Calculated properties

We ran r²SCAN+U on MnSO<sub>4</sub>·H<sub>2</sub>O in No. 5 and found that its ρ is 2.58 g/cc and its energy above the lowest-energy combination of other phases is 46 meV/atom. Measurements on MnSO4(H2O) (α, monoclinic) find a density of 2.95 g/cm³.

When TiNi<sub>2</sub>Si<sub>2</sub> in No. 139 is calculated with r²SCAN+rVV10, the ρ is 5.82 g/cc, the crystal binding energy relative to isolated atoms is 5.53 eV/atom and the density of states at the Fermi energy is 0.69 per eV per atom.

When Ca<sub>2</sub>GaON in No. 129 is calculated with r²SCAN, the ρ is 3.99 g/cc, the energy above the lowest-energy combination of other phases is 12 meV/atom, the crystal binding energy relative to isolated atoms is 4.72 eV/atom and the density of states at the Fermi energy is 0.08 per eV per atom.

When antifluorite Li<sub>2</sub>S is calculated with r²SCAN+rVV10, the ρ is 1.67 g/cc and the crystal binding energy relative to isolated atoms is 3.62 eV/atom. Experimentally, it has a density of 1.66 g/cm³ and a cohesive energy of 3.59 eV per atom (heats of formation).